DFT results

With r2SCAN+rVV10, we obtain for ReSnSe4 in P2/m (remark: doubtful: it includes the strain energy of another functional's geometry) an enthalpy of formation of -0.25 eV per atom.

Calculations on Co21Re2B6 in Fm-3m with DFT (r2SCAN) yield a CIELAB lightness of 82, a color coordinate a* of 0.00, a b* of 4 and a CIELAB chroma of 4.

Calculations on URb2Br6 in Fm-3m with r2SCAN+U yield an enthalpy of formation of -1.85 eV per atom.

Calculations on a (111) slab of orthorhombic TeF6 with r2SCAN+rVV10 yield a surface energy per unit area of 0.12 J/m².